Crystal & Symmetry & Theory & Remark & Result \\
\hline
hafnium disulphide & P3̄m1 & r2SCAN meta-GGA & - & volume of the conventional unit cell (Z = 1) 70.68 Å³ \\
Cu1 O1 Te1 V1 & P4/nmm & CHGNet 0.3.0 (machine-learned potential) & - & unit cell volume 133.5 Å³; number of formula units Z 2 \\
Au4 B1 & R3̄m & PET-OMAD-S (machine-learned potential) & - & cell volume (hexagonal axes) 470.8 Å³; number of atoms in the cell 30 \\
NaCl-type lanthanum monobismuthide & - & r2SCAN meta-GGA & - & unit cell volume 295.7 Å³; number of formula units Z 4 \\
Ca3LaIn4 & R-3m & r2SCAN meta-GGA & - & unit-cell volume (hexagonal axes) 697.9 Å³; number of atoms in the cell 24 \\
bismite (bismuth trioxide) & - & PET-OMat-S (machine-learned potential) & - & volume of the unit cell 342.4 Å³; number of formula units Z 4; volume per atom 17.12 Å³ \\
indium orthoniobate & Cmcm & PET-OMAD-S (machine-learned potential) & - & volume of the unit cell (24 atoms) 354.1 Å³ \\
ordered Zr₀.₂₅Ti₀.₇₅S₂ & R3̄m & GFN1-xTB (tight binding) & - & cell volume V (hexagonal axes) 708.2 Å³; number of atoms in the cell 36 \\
Al2 B1 In1 O6 & Pnma & r2SCAN meta-GGA & - & cell volume V 373.2 Å³; number of formula units Z 4; volume per atom 9.330 Å³ \\
Ag1 Ru1 Sc1 Y1 & P4mm & DFT (PBEsol) & - & unit cell volume (4 atoms) 77.06 Å³ \\
B1 Sn1 Ti2 & P6₃/mmc & r2SCAN meta-GGA & - & volume of the unit cell (8 atoms) 127.8 Å³ \\
As1 Se5 Y6 & C2/m & r2SCAN meta-GGA & - & unit cell volume 577.7 Å³; number of formula units Z 2 \\
Mn2 S4 Sn1 & I4̄2m & DFT (PBEsol) & - & volume of the unit cell (Z = 2) 304.5 Å³ \\
Ta3Co3Ge2Si & P-6 & DFT (PBEsol) & - & unit-cell volume 121.6 Å³; number of atoms in the cell 9 \\
C1 F1 Lu1 N2 & Cmcm & PET-OMAD-S (machine-learned potential) & doubtful: it relaxed to a cell whose proportions differ from the given one's by over 8% & volume of the unit cell 229.8 Å³; number of formula units Z 4 \\
Ge2 Si2 Ta1 Zr1 & C2/m & r2SCAN meta-GGA & - & volume of the conventional unit cell (12 atoms) 198.8 Å³ \\
Ge2 Sn1 Te3 & Cm & DFT (PBE) & - & unit-cell volume 360.1 Å³; number of formula units Z 2 \\
Zr2TaSb & P4/mmm & PET-MAD-S 1.6 (machine-learned potential) & - & unit cell volume (4 atoms) 84.97 Å³; volume per atom 21.24 Å³ \\
ordered Cs₀.₅K₀.₅SbS₀.₅TeSe₀.₅ & P1 & r2SCAN meta-GGA & - & volume of the conventional unit cell 322.1 Å³; number of atoms in the cell 8; volume per atom 40.27 Å³ \\
AgMg2ScS4 & I4/mmm & r²SCAN+rVV10 & - & conventional cell volume (Z = 2) 294.1 Å³; volume per atom 18.38 Å³ \\
Ag2 La4 S1 & C2/m & r2SCAN meta-GGA & - & volume of the unit cell 422.9 Å³; number of atoms in the cell 14 \\
IrB6O12 & R-3 & r²SCAN+rVV10 & - & unit cell volume (hexagonal axes, 57 atoms) 662.3 Å³ \\
SnS & P42/mmc & PET-OMAD-S (machine-learned potential) & - & conventional cell volume (Z = 2) 99.85 Å³ \\
M'-type lutetium orthotantalate & - & MACE-MPA-0+D3(BJ) (machine-learned potential) & - & unit cell volume 141.5 Å³; number of formula units Z 2; volume per atom 11.79 Å³ \\
Ag2NiSn & P4/nmm & DFT (PBEsol) & - & unit cell volume (Z = 2) 129.1 Å³ \\
SiO2 & P6322 & DFT (PBE) & - & unit cell volume 195.4 Å³; number of formula units Z 4 \\
ordered ZnSn₀.₅Ge₀.₅O₃ & R3 & DFT (PBE) & - & conventional cell volume (hexagonal axes, 30 atoms) 334.1 Å³; volume per atom 11.14 Å³ \\
C₅H₉DyN₂O₈ & C222₁ & r²SCAN+rVV10 & - & volume of the conventional unit cell 1017 Å³; number of atoms in the cell 100; volume per atom 10.17 Å³ \\
Ge1 Sb2 Zn1 & P4̄m2 & r2SCAN meta-GGA & - & volume of the conventional unit cell (4 atoms) 113.9 Å³; volume per atom 28.47 Å³ \\
Ag2 In1 Sb1 & Pmmm & DFT-LDA & doubtful: it relaxed to a cell whose proportions differ from the given one's by over 8% & unit cell volume (Z = 1) 85.81 Å³ \\
Bi2SeTe2 & R3m & PBE+D3(BJ) & - & volume of the unit cell (hexagonal axes) 474.7 Å³; number of atoms in the cell 15 \\
ordered PbSe₀.₇₅Te₀.₂₅ & C2/m & PET-MAD-S 1.6 (machine-learned potential) & - & volume of the unit cell (16 atoms) 495.7 Å³ \\